First-principles data

Zn₃Cd₂S₄Te in Imm2
functional: AM05
remark: doubtful: the pseudopotential, basis or grid may have caused an error
unit cell volume: 476.4 Å³
number of atoms in the cell: 20
volume per atom: 23.82 Å³

CsLu₇S₁₁ in Cmce
functional: optB88-vdW
unit-cell volume: 3823 Å³
number of atoms in the cell: 152

In₃GaAs₃Sb in Pm
functional: r2SCAN meta-GGA
unit cell volume: 229.3 Å³
number of formula units Z: 1
volume per atom: 28.66 Å³

BeFeO₄ in I4̄
functional: DFT (PBE)
volume of the unit cell: 166.8 Å³
number of formula units Z: 2

YAlGa₂N₄ in Pm
functional: PW91
unit cell volume (8 atoms): 103.8 Å³
volume per atom: 12.98 Å³

MgCdTe₂ in R3m
functional: DFT (PBE)
unit cell volume (hexagonal axes, 12 atoms): 424.1 Å³

zinc silicate-II
functional: r2SCAN meta-GGA
volume of the unit cell: 317.5 Å³
number of atoms in the cell: 28

Ru₂IrO₆ in P2₁/c
functional: r2SCAN meta-GGA
unit-cell volume (54 atoms): 568.6 Å³

Al₄ZrTiO₁₀ in Amm2
functional: r2SCAN meta-GGA
conventional cell volume: 340.6 Å³
number of atoms in the cell: 32

In6GaSbAs6 in R3m
functional: DFT (PBEsol)
conventional cell volume (hexagonal axes): 1188 Å³
number of atoms in the cell: 42

orthorhombic dinickel silicide
functional: PET-OMat-S (machine-learned potential)
cell volume: 131.4 Å³
number of atoms in the cell: 12

GdIrH2 in P63/mmc
functional: r2SCAN meta-GGA
cell volume V (Z = 2): 107.8 Å³